Q: What does HSE06 hybrid DFT give for C14H12CoN2O10 (space group P-1) (at 8 GPa)?
A: The largest atomic spin magnetic moment is 0.049 μ_B.

Q: What does DFT-LDA give for CsK₂RhO₂ (space group I4/mmm, No. 139) (+3% biaxial strain in the (001) plane)?
A: The largest atomic spin magnetic moment is 1.279 μ_B.

Task: estimate the r2SCAN meta-GGA result for Ca₂MnBr₆ (space group R3̄, No. 148).
Answer: largest atomic spin magnetic moment 4.516 μ_B

Task: estimate the LDA+U result for CdNiO₂ (space group Pmmm, No. 47).
Answer: largest atomic spin magnetic moment 1.673 μ_B